First-principles data

Crystal, Symmetry, Theory, Remark, Result
CoV2O6, C2/m, r2SCAN, other calculations of this phase find no net moment, total spin moment 3.00 μB per formula unit
Fr4RhO5, I4, r2SCAN, -, net moment per formula unit 0.00 μB
Co7Pd, P-6m2, r2SCAN, -, magnetic moment per formula unit 13.09 μB
MgCr4O8, F-43m, revPBE, another spin order may be lower, total magnetization 10.00 μB per formula unit